Formula	Symmetry	System	Theory	Remark	Applied uniaxial stress (σ > 0 for tension) [GPa]
monoclinic Si5S6	C2/m	uniaxially strained by +1.6% along [100]	r2SCAN	doubtful	0.488